DFT results

At the GGA-PBEsol level, Na (Im-3m, #229) (remark: doubtful) shows a lattice constant a of 4.172 Å, a mean distance to the nearest neighbour of 3.613 Å, a shortest distance from Na to its first shell of neighbours of 3.613 Å and a longest distance from Na to its first shell of neighbours of 3.613 Å. Experiment gives Na (Im-3m) a = 4.22 Å (bcc).
According to r²SCAN, N4NbTi2Zr (P4mm, #99) has a lowest optical phonon at the zone centre (negative if imaginary) of 147.3 cm⁻¹.
According to GGA-PBEsol, calcite-type CMgO3 (+1% biaxial strain in the (0001) plane, other dimensions held) has an electron effective mass of 1.16 m_e.
According to optB86b-vdW, 1T-CNb2S2 has a density of 5.46 g/cm³, an energy above competing phases of 2 meV/atom and a states at Fermi level of 0.28 per eV per atom.